compound & space group & theory & remark & result \\
\hline
La4O4TeS & Cmmm, orthorhombic & DFT-PBEsol & - & unit cell volume 408.9 Å³; number of atoms in the cell 20 \\
Rb5W2ReO12 & P21/m & DFT-r2SCAN & - & cell volume 904.4 Å³; number of atoms in the cell 40 \\
Zr3CoB7 & Cmcm, orthorhombic & DFT-r2SCAN & - & unit cell volume (Z = 4) 437.4 Å³; volume per atom 9.940 Å³ \\
Zr4Al3 & P6/mmm & DFT-r2SCAN & - & unit-cell volume 138.2 Å³; number of atoms in the cell 7 \\
La2MoCrC3 & Cm, monoclinic & DFT-r2SCAN & - & volume of the unit cell (14 atoms) 223.0 Å³ \\
La3PtGe2 & Pnma, orthorhombic & DFT-r2SCAN & - & cell volume V 659.8 Å³; number of formula units Z 4 \\
Ag2As2S3Te3 & Cm, monoclinic & PET-OMat-S (machine-learned potential) & - & volume of the unit cell 607.1 Å³; number of formula units Z 2 \\
PtFe6Ni7 & P4/mmm, tetragonal & DFT-PBEsol & - & cell volume 156.2 Å³; number of formula units Z 1; volume per atom 11.16 Å³ \\
Au2PdSn & R3m, rhombohedral & TM & - & cell volume V (hexagonal axes) 233.1 Å³; number of formula units Z 3 \\
SrAl2PtPb & Fmm2 & DFT-r2SCAN & - & unit cell volume (20 atoms) 458.6 Å³ \\
Na2Ni3 & C2/m, monoclinic & SOGGA & - & unit-cell volume (Z = 2) 165.3 Å³ \\
YbAu2 & P6/mmm, hexagonal & DFT-r2SCAN & - & unit cell volume (3 atoms) 63.82 Å³; volume per atom 21.27 Å³ \\
ordered Ga0.5Al0.5P & P-4m2, tetragonal & optB88-vdW & - & unit cell volume (4 atoms) 84.86 Å³ \\
ordered ZrPtS1.5Se2.5 & Pm, monoclinic & r²SCAN+rVV10 & - & unit cell volume (12 atoms) 269.4 Å³ \\
MgCo4Sn6 & I-42m, tetragonal & DFT-PBEsol & - & unit-cell volume 398.4 Å³; number of atoms in the cell 22; volume per atom 18.11 Å³ \\
LiCaCl3 & R3c, rhombohedral & MACE-MPA-0 (machine-learned potential) & - & volume of the unit cell (hexagonal axes, Z = 6) 728.9 Å³ \\
LuCoC2 & Amm2 & DFT-PBEsol & - & unit cell volume 88.38 Å³; number of atoms in the cell 8; volume per atom 11.05 Å³ \\
1:2 ordered perovskite Ba3ZnTa2O9 & - & DFT-r2SCAN & - & cell volume 206.1 Å³; number of formula units Z 1; volume per atom 13.74 Å³ \\
Ba5AlMo2O11 & Pnma, orthorhombic & r²SCAN+U & - & unit-cell volume 1235 Å³; number of atoms in the cell 76 \\
Ni5RhTe12 & C2/m, monoclinic & r²SCAN+rVV10 & - & unit cell volume 853.6 Å³; number of formula units Z 2 \\
ordered CuInS0.5Te0.5Se & C2, monoclinic & DFT-PBEsol & - & cell volume (16 atoms) 390.8 Å³ \\
B2 GaRu & Pm-3m, cubic & DFT-r2SCAN & - & conventional cell volume (2 atoms) 27.03 Å³; volume per atom 13.51 Å³ \\
Pb2(BF4)IF2 & Cmm2, orthorhombic & optB86b-vdW & - & unit cell volume (20 atoms) 370.4 Å³; volume per atom 18.52 Å³ \\
RuPt3Ni4Ge4 & P3m1, trigonal & DFT-r2SCAN & doubtful: it relaxed to a cell whose proportions differ from the given one's by over 8% & conventional cell volume 170.5 Å³; number of atoms in the cell 12; volume per atom 14.21 Å³ \\
Te2Se & P63mc, hexagonal & rev-vdW-DF2 & - & volume of the conventional unit cell (6 atoms) 179.8 Å³; volume per atom 29.97 Å³ \\
Zr2RuRh & Fm-3m, cubic & DFT (LDA) & - & cell volume (Z = 4) 268.3 Å³; volume per atom 16.77 Å³ \\
Mg3Hf3NiPd5 & Cmm2, orthorhombic & DFT-r2SCAN & - & unit cell volume 409.3 Å³; number of atoms in the cell 24 \\
K2CuSb & Cmcm & PET-OMAD-S (machine-learned potential) & - & unit cell volume 501.3 Å³; number of atoms in the cell 16 \\
Y3AlO6 & R3 & DFT-PBEsol & - & volume of the conventional unit cell (hexagonal axes) 374.2 Å³; number of atoms in the cell 30 \\
Ir & - & DFT (LDA) & - & unit cell volume 55.07 Å³; number of atoms in the cell 4 \\
MgY2Zn4 & C2/m, monoclinic & PET-MAD-S 1.6 (machine-learned potential) & - & volume of the unit cell 279.0 Å³; number of atoms in the cell 14 \\
Ta3Nb3S8 & Pm, monoclinic & DFT-r2SCAN & - & unit cell volume 270.5 Å³; number of formula units Z 1 \\